DFT results

Sr₂Pb₂TeSe₃ (space group No. 139) by r2SCAN+rVV10 -> E_f -1.45 eV atom⁻¹
cubic BAs (space group F-43m), carriers: holes by a thermal average over PBEsol's bands (fitted to HSE06's, with spin-orbit coupling) -> HSE06 hole conductivity mass m*_cond 0.343 mₑ
Cs₂LiPO₄ (space group No. 36) by r2SCAN -> ν of the strongest IR band 1008 1/cm, highest infrared intensity among the vibrational modes 813 km/mol, total infrared intensity 3792 km/mol, highest polar LO phonon frequency 1065 1/cm
SrMgSbCl (space group No. 166), face: (1 1 0) by a search for surface states (r2SCAN+rVV10) -> calculated total in-gap energy width of surface states 0.00 eV, calculated band gap narrowing due to occupied surface states 0.00 eV, calculated energy depth to which empty surface states extend into the bandgap 0.00 eV
ZnGaAlTe₄ (zinc gallium aluminum telluride) (space group No. 82) by r2SCAN and r2SCAN+rVV10 -> electronic part of the relative permittivity (εel) 8.27, ε_ion 2.46, index of refraction (n) 2.88, Δn 0.016, sub-gap reflectivity R 0.234, electronic polarizability αe 35.8 Å³ per formula unit
La₂MgRh₄Ge₃ (lanthanum magnesium rhodium germanide) (space group No. 115) by r2SCAN -> nearest-neighbour bond length d(Rh–Ge) 2.48 Å, nearest-neighbour bond length d(Mg–Rh) 2.59 Å, nearest-neighbour bond length d(La–Rh) 3.20 Å
LaAs₂P₃ (space group No. 11), sulfur atom occupying a phosphorus lattice site (S_P), site 2e at 0.28 0.25 0.93 by HSE06 -> (0/-) level relative to the valence band maximum 0.02 eV, (0/-) level's depth below the conduction band minimum 0.07 eV
amorphous Ta43Zr35La22 oxide by r2SCAN+rVV10 (remark: a learned potential made the glass) -> material density 6.94 g/cm^3